Simulation summary

Ag2GaAlSe4 (I-4), free holes by HSE06 with spin–orbit coupling -> Seebeck coefficient S at T = 300 K and doping concentration 1e+18 cm⁻³ 470 μV/K, Seebeck coefficient S at T = 300 K and doping concentration 1e+19 cm⁻³ 282 μV/K, Seebeck coefficient S at T = 300 K and doping concentration 1e+20 cm⁻³ 142 μV/K, Seebeck coefficient S at T = 300 K and doping concentration 1e+21 cm⁻³ 74 μV/K
Ba5Cd2Sb4O2 (C2/m), electron carriers by r²SCAN with spin–orbit coupling (remark: The undoped crystal's own electrons and holes change the coefficient by 10 μV/K or more up to 10¹⁸ per cm³ at 300 K, up to 10¹⁹ at 600 K and up to 10²⁰ at 900 K, and the second set's often at heavier doping and lower temperature too. Those values hang on the gap, and on giving electrons and holes the same relaxation time. r2SCAN usually makes a gap too narrow. HSE06 gives these bands a gap of 0.37 eV) -> Seebeck coefficient S at T = 300 K and doping concentration 1e+18 cm⁻³ -197 μV/K, Seebeck coefficient S at T = 300 K and doping concentration 1e+19 cm⁻³ -256 μV/K, Seebeck coefficient S at T = 300 K and doping concentration 1e+20 cm⁻³ -93 μV/K
PbSe (lead selenide) (P63mc), electron carriers by HSE06 with spin–orbit coupling -> Seebeck coefficient S at T = 300 K and doping concentration 1e+18 cm⁻³ -172 μV/K, Seebeck coefficient S at T = 300 K and doping concentration 1e+19 cm⁻³ -240 μV/K, Seebeck coefficient S at T = 300 K and doping concentration 1e+20 cm⁻³ -92 μV/K, Seebeck coefficient S at T = 300 K and doping concentration 1e+21 cm⁻³ -25 μV/K
CuInTe2 (copper indium telluride) (I-42d), electron carriers by r²SCAN with spin–orbit coupling (remark: The undoped crystal's own electrons and holes change the coefficient by 10 μV/K or more up to 10¹⁸ per cm³ at 600 K and up to 10¹⁹ at 900 K, and the second set's often at heavier doping and lower temperature too. Those values hang on the gap, and on giving electrons and holes the same relaxation time. r2SCAN usually makes a gap too narrow. HSE06 gives these bands a gap of 0.80 eV) -> Seebeck coefficient S at T = 300 K and doping concentration 1e+18 cm⁻³ -135 μV/K, Seebeck coefficient S at T = 300 K and doping concentration 1e+19 cm⁻³ -50 μV/K, Seebeck coefficient S at T = 300 K and doping concentration 1e+20 cm⁻³ -64 μV/K